Calculations on Ag2CdSnSeS3 [Cm, no. 8] with r2SCAN+rVV10 yield a specific isochoric heat capacity cv at T = 298 K of 0.300 kJ/(kg K).
Calculations on lithium erbium tetraphosphate (LiErP4O12) [C2/c, no. 15] with DFT (r2SCAN) yield a specific isochoric heat capacity cv at T = 298 K of 0.570 kJ/(kg K).
With DFT (r2SCAN), we obtain for NaYSiS4 [P2_1, no. 4] a specific isochoric heat capacity cv at T = 298 K of 0.573 kJ/(kg K).
Calculations on CaMnP4O12 [C2/c, no. 15] with r2SCAN+U yield a specific isochoric heat capacity cv at T = 298 K of 0.698 kJ/(kg K).
With DFT (r2SCAN), we obtain for PbSb2O6-type SrSb2O6 [P-31m] a specific isochoric heat capacity cv at T = 298 K of 0.389 kJ/(kg K).
Calculations on RbPrS2 [R-3m, no. 166] with r2SCAN+rVV10 yield a specific isochoric heat capacity cv at T = 298 K of 0.326 kJ/(kg K).
Calculations on Zr2Ru3Sb2 [R3m, no. 160] with DFT (r2SCAN) yield a specific isochoric heat capacity cv at T = 298 K of 0.225 kJ/(kg K).
With DFT (r2SCAN), we obtain for SrCaZn2F8 [I-4] a specific isochoric heat capacity cv at T = 298 K of 0.636 kJ/(kg K).
With r2SCAN+rVV10, we obtain for barium tritelluride (BaTe3) [P-42_1m, no. 113] a specific isochoric heat capacity cv at T = 298 K of 0.189 kJ/(kg K).
With r2SCAN+U, we obtain for ZnNi4O5 [Immm, no. 71] a specific isochoric heat capacity cv at T = 298 K of 0.535 kJ/(kg K).
With r2SCAN+U, we obtain for MgCo2V2O8 [C2/m, no. 12] a specific isochoric heat capacity cv at T = 298 K of 0.641 kJ/(kg K).
With r2SCAN+U, we obtain for TiVO4 [Cm] a specific isochoric heat capacity cv at T = 298 K of 0.669 kJ/(kg K).
Calculations on La3AgSnSe7 [P6_3, no. 173] with r2SCAN+rVV10 yield a specific isochoric heat capacity cv at T = 298 K of 0.241 kJ/(kg K).
Calculations on ordered ZnTe0.125Se0.875 [F-43m, no. 216] with DFT (r2SCAN) yield a specific isochoric heat capacity cv at T = 298 K of 0.315 kJ/(kg K).
Calculations on CsKCa2Sb2 [P4mm, no. 99] with r2SCAN+rVV10 yield a specific isochoric heat capacity cv at T = 298 K of 0.294 kJ/(kg K).
Calculations on Cd3AsI2Br [Pm, no. 6] with r2SCAN+rVV10 yield a specific isochoric heat capacity cv at T = 298 K of 0.228 kJ/(kg K).
With r2SCAN+rVV10, we obtain for KSmS2 [R-3m, no. 166] a specific isochoric heat capacity cv at T = 298 K of 0.370 kJ/(kg K).
Calculations on FePS [P2_1/c, no. 14] with DFT (r2SCAN) yield a specific isochoric heat capacity cv at T = 298 K of 0.503 kJ/(kg K).
Calculations on LiGaSe2 [Pna21] with DFT (r2SCAN) yield a specific isochoric heat capacity cv at T = 298 K of 0.388 kJ/(kg K).
Calculations on TlDyTe2 [R-3m] with r2SCAN+rVV10 yield a specific isochoric heat capacity cv at T = 298 K of 0.158 kJ/(kg K).
Calculations on BaSr2GaO4F [I4/mcm, no. 140] with DFT (r2SCAN) yield a specific isochoric heat capacity cv at T = 298 K of 0.412 kJ/(kg K).
With r2SCAN+rVV10, we obtain for AgInSiSe4 [I-4] a specific isochoric heat capacity cv at T = 298 K of 0.287 kJ/(kg K).
With r2SCAN+rVV10, we obtain for ordered Mg0.25Hg0.75Te [I-42m, no. 121] a specific isochoric heat capacity cv at T = 298 K of 0.171 kJ/(kg K).
With DFT (r2SCAN), we obtain for Ca2ZnPN [P2_1/m, no. 11] a specific isochoric heat capacity cv at T = 298 K of 0.574 kJ/(kg K).
With r2SCAN+rVV10, we obtain for LiGaBr3 [P2_1/m, no. 11] a specific isochoric heat capacity cv at T = 298 K of 0.376 kJ/(kg K).
With DFT (r2SCAN), we obtain for ZrSi2O6 [C2/c, no. 15] a specific isochoric heat capacity cv at T = 298 K of 0.591 kJ/(kg K).
Calculations on CdGa4P4S [R3m, no. 160] with DFT (r2SCAN) yield a specific isochoric heat capacity cv at T = 298 K of 0.402 kJ/(kg K).
Calculations on Dy3CuSiS7 [P6_3, no. 173] with DFT (r2SCAN) yield a specific isochoric heat capacity cv at T = 298 K of 0.332 kJ/(kg K).
Calculations on AgCd2GaSe4 [I-42m, no. 121] with r2SCAN+rVV10 yield a specific isochoric heat capacity cv at T = 298 K of 0.266 kJ/(kg K).
Calculations on BaSrCu2Se2F2 [P4mm, no. 99] with DFT (r2SCAN) yield a specific isochoric heat capacity cv at T = 298 K of 0.346 kJ/(kg K).
Calculations on ZrNbO4F [P222_1, no. 17] with DFT (r2SCAN) yield a specific isochoric heat capacity cv at T = 298 K of 0.503 kJ/(kg K).
With DFT (r2SCAN), we obtain for KLi6BiO6 [R-3m] a specific isochoric heat capacity cv at T = 298 K of 0.671 kJ/(kg K).